Calculated properties

Q: What does r2SCAN+rVV10 shifted to the HSE06 gap give for C10H8CoN2O6V2 (space group P-1)?
A: The refractive index at 589 nm (at 39° from a) is 1.84, the refractive index at 589 nm (at 19° from b) is 2.03 and the refractive index at 589 nm (at 51° from a) is 2.06.

Task: estimate the r2SCAN+rVV10 shifted to the HSE06 gap result for Hg3PuS2Cl6 (space group C2/m).
Answer: refractive index at 589 nm (nearly perpendicular to the ab plane) 2.10, refractive index at 589 nm (along b) 2.30 and refractive index at 589 nm (at 6° from a) 2.42

Q: What does r2SCAN shifted to the HSE06 gap+SOC give for Cs2Sr2BiAs (space group P4mm)?
A: The refractive index at 589 nm (across c) is 3.10 and the refractive index at 589 nm (along c) is 3.31.

Task: estimate the r2SCAN+rVV10 shifted to the HSE06 gap result for CsRbAgBi (space group P21/m).
Answer: refractive index at 589 nm (at 31° from a) 3.17, refractive index at 589 nm (along b) 4.23 and refractive index at 589 nm (at 48° from c) 4.29

Task: estimate the r2SCAN shifted to the HSE06 gap result for BiZrNbO6 (space group P-31c).
Answer: refractive index at 589 nm (across c) 2.41 and refractive index at 589 nm (along c) 2.33

Task: estimate the r2SCAN+rVV10 shifted to the HSE06 gap result for Ag(C6H4N2)2(NO3) (space group C2).
Answer: refractive index at 589 nm (at 22° from c) 1.57, refractive index at 589 nm (along b) 1.96 and refractive index at 589 nm (at 18° from a) 1.99

Task: estimate the r2SCAN shifted to the HSE06 gap result for Cs2Sb2OF10 (space group P2/c).
Answer: refractive index at 589 nm (along b) 1.48, refractive index at 589 nm (at 38° from c) 1.48 and refractive index at 589 nm (at 48° from a) 1.50

Q: What does r2SCAN shifted to the HSE06 gap give for Ca2CuTeO6 (space group P21/c)?
A: The refractive index at 589 nm (at 25° from a) is 1.97, the refractive index at 589 nm (along b) is 1.98 and the refractive index at 589 nm (at 11° from c) is 2.02.

Task: estimate the r2SCAN+U shifted to the HSE06 gap result for lithium cobalt arsenate (space group Pnma).
Answer: refractive index at 589 nm (along a) 1.82, refractive index at 589 nm (along b) 1.82 and refractive index at 589 nm (along c) 1.87

Q: What does r2SCAN shifted to the HSE06 gap give for SrPaO2N (space group I4/mcm)?
A: The refractive index at 589 nm (across c) is 2.09 and the refractive index at 589 nm (along c) is 2.43.

Q: What does r2SCAN+rVV10 shifted to the HSE06 gap give for BaAgTeBr (space group P4/nmm)?
A: The refractive index at 589 nm (across c) is 2.84 and the refractive index at 589 nm (along c) is 2.60.

Task: estimate the r2SCAN+U shifted to the HSE06 gap result for CsAgFeF6 (space group Pnma).
Answer: refractive index at 589 nm (along a) 2.07, refractive index at 589 nm (along b) 1.64 and refractive index at 589 nm (along c) 1.70

Q: What does r2SCAN+rVV10 shifted to the HSE06 gap give for CaN2Cl2 (space group C2/m)?
A: The refractive index at 589 nm (at 38° from c) is 1.53, the refractive index at 589 nm (along b) is 1.55 and the refractive index at 589 nm (at 28° from a) is 1.61.

Q: What does r2SCAN shifted to the HSE06 gap give for KAuC2 (space group P4/mmm)?
A: The refractive index at 589 nm (across c) is 1.80 and the refractive index at 589 nm (along c) is 2.72.

Q: What does r2SCAN+rVV10 shifted to the HSE06 gap give for CsZnGaBr4 (space group P21/m)?
A: The refractive index at 589 nm (along b) is 1.97, the refractive index at 589 nm (at 53° from c) is 2.00 and the refractive index at 589 nm (at 28° from a) is 2.04.

Q: What does r2SCAN+U shifted to the HSE06 gap give for ZnMn2GaO6 (space group P1)?
A: The refractive index at 589 nm (at 21° from a) is 2.55, the refractive index at 589 nm (at 11° from c) is 2.77 and the refractive index at 589 nm (at 27° from b) is 3.01.

Q: What does r2SCAN+rVV10 shifted to the HSE06 gap give for C8H20Cl2CoN4O4 (space group P-1)?
A: The refractive index at 589 nm (at 29° from b) is 1.55, the refractive index at 589 nm (nearly perpendicular to the bc plane) is 1.57 and the refractive index at 589 nm (at 40° from c) is 1.68.

Q: What does r2SCAN+U shifted to the HSE06 gap give for MgFeRhO4 (space group P4122)?
A: The refractive index at 589 nm (across c) is 2.34 and the refractive index at 589 nm (along c) is 2.35.

Task: estimate the r2SCAN+rVV10 shifted to the HSE06 gap result for KAuS2 (space group P4/mbm).
Answer: refractive index at 589 nm (across c) 2.53 and refractive index at 589 nm (along c) 3.45

Q: What does r2SCAN+rVV10 shifted to the HSE06 gap give for C16H14N2O3S (space group P-1)?
A: The refractive index at 589 nm (at 41° from c) is 1.62, the refractive index at 589 nm (at 49° from b) is 1.89 and the refractive index at 589 nm (at 27° from a) is 2.19.

Q: What does r2SCAN shifted to the HSE06 gap give for B6Sb (space group R-3m)?
A: The refractive index at 589 nm (across c) is 2.88 and the refractive index at 589 nm (along c) is 3.02.

Task: estimate the r2SCAN+rVV10 shifted to the HSE06 gap result for C5H6N2OSe (space group P21/c).
Answer: refractive index at 589 nm (at 41° from a) 1.66, refractive index at 589 nm (along b) 2.16 and refractive index at 589 nm (at 40° from c) 2.23

Q: What does r2SCAN shifted to the HSE06 gap give for BaGe(AsO4)2 (space group C2/m)?
A: The refractive index at 589 nm (along a) is 1.75, the refractive index at 589 nm (along b) is 1.75 and the refractive index at 589 nm (perpendicular to the ab plane) is 1.80.

Q: What does r2SCAN shifted to the HSE06 gap+SOC give for Bi2SeS2 (space group Immm)?
A: The refractive index at 589 nm (along a) is 5.48, the refractive index at 589 nm (along b) is 4.02 and the refractive index at 589 nm (along c) is 5.10.